DFT results

| Compound | Space group | Theory | Result |
|---|---|---|---|
| Zr3Cu2 | #139 | SevenNet-l3i5 (machine-learned potential) | polycrystalline shear modulus in the Voigt-Reuss-Hill approximation 31.59 GPa; isotropic Young's modulus in the Voigt–Reuss–Hill (VRH) scheme 84.81 GPa; elastic stiffness constant C11 115.4 GPa; elastic stiffness constant C12 73.90 GPa; elastic stiffness constant C13 73.69 GPa; elastic stiffness constant C33 136.4 GPa |
| Ca3CoRhO6 | #2 | r²SCAN+U | percent a-axis strain at 1% volumetric strain 0.29; Δb/b (%) per 1% ΔV/V 0.35; percentage lattice strain Δc/c at 1% volume dilatation 0.36 |